First-principles data

Calculations on orthorhombic Y2TiO5 with HSE06 yield an electronic permittivity of 3.84, a refractive index of 1.96, a birefringence of 0.026, a reflectance below the gap of 0.105 and an electronic polarisability of 12.4 Å³ per formula unit.
Calculations on Zn2GaCr3Se8 in R-3m with HSE06 yield an electronic permittivity of 8.82, a refractive index of 2.97, a birefringence of 0.050, a reflectance below the gap of 0.246 and an electronic polarisability of 51.0 Å³ per formula unit.
In the lab, MgGa2O4 (spinel, Fd-3m) shows a refractive index of 1.869 (single crystal, at 800 nm, ellipsometry). Calculations on inverse spinel magnesium gallate in P4_122 with HSE06 yield an electronic permittivity of 3.43, a refractive index of 1.85, a birefringence of 0.001, a reflectance below the gap of 0.089 and an electronic polarisability of 7.55 Å³ per formula unit.
Calculations on PbC12N4H10Cl2 in P-1 with r2SCAN and r2SCAN+rVV10 yield an electronic permittivity of 3.42, an ionic permittivity of 3.08, a refractive index of 1.85, a birefringence of 0.554, a reflectance below the gap of 0.089 and an electronic polarisability of 38.5 Å³ per formula unit.
With r2SCAN+U and HSE06, we obtain for TmVO3 in Pnma an electronic permittivity of 4.64, an ionic permittivity of 13.7, a refractive index of 2.15, a birefringence of 0.067, a reflectance below the gap of 0.134 and an electronic polarisability of 7.12 Å³ per formula unit.
As measured, HoFeO3 (Pnma) has a size of the birefringence of 0.042 (orthorhombic perovskite, at 633 nm). With r2SCAN+U and HSE06, we obtain for orthorhombic holmium orthoferrite an electronic permittivity of 4.97, an ionic permittivity of 18.5, a refractive index of 2.23, a birefringence of 0.055, a reflectance below the gap of 0.145 and an electronic polarisability of 7.57 Å³ per formula unit.
With HSE06, we obtain for Ca3NbN3 in Cmcm an electronic permittivity of 8.35, a refractive index of 2.89, a birefringence of 1.416, a reflectance below the gap of 0.236 and an electronic polarisability of 20.2 Å³ per formula unit.
With HSEsol, we obtain for Sr2OTe in P4/nmm an electronic permittivity of 4.73, a lowest optical vibration at Γ of 50 cm⁻¹ and a highest vibration at Γ, with the longitudinal shift of 479 cm⁻¹.
Calculations on Ca2In2S5 in P-3m1 with HSE06 yield an electronic permittivity of 4.87, a refractive index of 2.21, a birefringence of 0.004, a reflectance below the gap of 0.141 and an electronic polarisability of 30.2 Å³ per formula unit.
With HSE06, we obtain for MgZr(BO3)2 in R-3 an electronic permittivity of 3.26, a refractive index of 1.81, a birefringence of 0.115, a reflectance below the gap of 0.082 and an electronic polarisability of 10.1 Å³ per formula unit.
Calculations on Ca3Fe2TiO8 in P21 with HSE06 yield an electronic permittivity of 4.46, a refractive index of 2.11, a birefringence of 0.034, a reflectance below the gap of 0.128 and an electronic polarisability of 21.5 Å³ per formula unit.
When GeTe (R3m) is measured, the electronic permittivity is 36 (295 K). When GeTe (distorted rock-salt, R3m) is measured, the refractive index is 6 (electronic part, low-frequency (long-wavelength) limit). Calculations on germanium telluride in Pnma with r2SCAN and r2SCAN+rVV10 yield an electronic permittivity of 17.9, an ionic permittivity of 5.99, a refractive index of 4.23, a birefringence of 1.068, a reflectance below the gap of 0.381 and an electronic polarisability of 11.5 Å³ per formula unit.